Simulation summary

Crystal, Space group, Theory, Result
lanthanum palladium indium silicide LaPdIn₂Si, #44, DFT (LDA), unit cell volume (Z = 2) 209.9 Å³
Ni4GeSi, Pmn21, DFT-PBEsol, unit cell volume 132.6 Å³; number of formula units Z 2
BiAs₂SbSe₂Te₄, #6, rev-vdW-DF2, unit cell volume (Z = 2) 580.5 Å³
sodium vanadium fluoride NaVF₆, #12, DFT (r2SCAN), unit cell volume 249.0 Å³; number of atoms in the cell 16; volume per atom 15.56 Å³
Ga₃PAs₂, #44, revPBE, unit cell volume (Z = 2) 281.7 Å³; volume per atom 23.48 Å³
Ba₂Hg₃Tl₃ intermetallic, #160, DFT (r2SCAN), unit cell volume (hexagonal axes) 743.3 Å³; number of atoms in the cell 24; volume per atom 30.97 Å³
Cd₄Sb₂S, #139, PET-MAD-S 1.6 (machine-learned potential), unit cell volume (14 atoms) 388.6 Å³
KInSe2, P-3m1, DFT (r2SCAN), unit cell volume (Z = 1) 109.6 Å³
YAl3N4, I-42m, hybrid DFT (HSE06), unit cell volume (16 atoms) 191.9 Å³
InGa3N4, Pm, GFN1-xTB (tight binding), unit cell volume 111.1 Å³; number of formula units Z 1; volume per atom 13.89 Å³
Au, Fm-3m, DFT (r2SCAN), unit cell volume 70.14 Å³; number of atoms in the cell 4; volume per atom 17.53 Å³
lithium indium aluminum selenide Li₃InAl₂Se₆, #82, hybrid DFT (HSE06), unit cell volume 1162 Å³; number of formula units Z 4
LaSe₂F, #8, DFT (r2SCAN), unit cell volume (Z = 4) 367.7 Å³; volume per atom 22.98 Å³
potassium copper sulfide KCu₃S₂, #166, DFT-PBEsol, "unit cell volume (hexagonal axes, 18 atoms) 319.6 Å³; volume per atom 17.76 Å³"
In8N3As4Bi, P3m1, DFT (r2SCAN), unit cell volume 388.5 Å³; number of atoms in the cell 16
Ag₄CuIn intermetallic, #156, MACE-MPA-0 (machine-learned potential), unit cell volume 109.2 Å³; number of atoms in the cell 6
magnesium palladium bismuth antimonide Mg₈Pd₄₀BiSb₇, #139, DFT (r2SCAN), unit cell volume (112 atoms) 1895 Å³; volume per atom 16.92 Å³
W₃NbS₆Te₂, #44, r²SCAN+D3(BJ), unit cell volume (24 atoms) 485.0 Å³
yttrium osmium silver carbide Y₂OsAgC, #123, MACE-MPA-0 (machine-learned potential), unit cell volume 97.60 Å³; number of formula units Z 1
corundum-type Co₂O₃, -, r²SCAN+rVV10, "unit cell volume (hexagonal axes, 30 atoms) 250.5 Å³"
WSbI, P-6m2, DFT (LDA), unit cell volume 138.8 Å³; number of formula units Z 2
C₁₆H₂₂ORu, #2, r²SCAN+rVV10, unit cell volume (80 atoms) 643.2 Å³; volume per atom 8.040 Å³
copper gallium selenide CuGa₅Se₈, #111, DFT (r2SCAN), unit cell volume (Z = 1) 334.5 Å³; volume per atom 23.89 Å³
Si₂H₆ClF, #7, r²SCAN+D4, unit cell volume 290.4 Å³; number of atoms in the cell 20